Computed values

| formula | symmetry | theory | remark | total magnetic moment [μB per formula unit] |
|---|---|---|---|---|
| MnFeBr6 (manganese iron bromide) | R3 | LDA | another spin order may be lower | 1.00 |
| LuLaO2F2 | C2/c | HSE06 | - | 0.00 |
| Mg3HgPo4 | P-43m | r²SCAN+rVV10 | - | 0.00 |
| cubic Laves phase Al2Gd | - | PBE+D3 | - | 7.40 |
| Mo3Te3S | R-3 | rev-vdW-DF2 | - | 0.00 |
| RbFe2S3 | Cmcm | r²SCAN+rVV10 | - | 0.00 |
| Mn2NH | R-3m | HSEsol | other calculations of this phase find no net moment | 6.29 |
| KGdTe2 (potassium gadolinium telluride) | R-3m | r²SCAN+rVV10 | - | 0.00 |
| MnSe (manganese selenide) | R-3m | SCAN | - | 0.00 |
| CrMnRuSb (chromium manganese ruthenium antimonide) | F-43m | r2SCAN | - | 7.81 |
| perovskite CrNdO3 | - | r²SCAN+U | 4f moments left out | 0.00 |
| Ca2FeNbO6 (calcium iron niobium oxide) | P4/mmm | PBE | doubtful; another spin order may be lower | 3.12 |
| Pd3As2S6 | R3 | rev-vdW-DF2 | - | 0.00 |
| LiPbCl3 (lithium lead chloride) | R3c | r²SCAN+rVV10 | - | 0.00 |
| 4H-SrMnO3 | P63/mmc | PBE0 | - | 0.00 |
| TaMoC | C2/m | r2SCAN | - | 0.00 |
| B6TeO12 | R-3 | r2SCAN | - | 0.00 |
| Ga2PdCo2IrMn2 | P-4m2 | PBEsol | another spin order may be lower | 9.08 |
| HfBeSi | P63/mmc | PBE | - | 0.00 |
| Sr2BN2Br | R-3m | HSE06 | - | 0.00 |
| LiMgRhO4 (lithium magnesium rhodium oxide) | Imma | r2SCAN | - | 0.00 |
| intermetallic Mn3CoNi2 | P4/mmm | r2SCAN | - | 14.00 |
| Na4BaTe3 | R-3m | r²SCAN+rVV10 | - | 0.00 |
| MnFe3B4 | Cm | HISS | another spin order may be lower | 10.02 |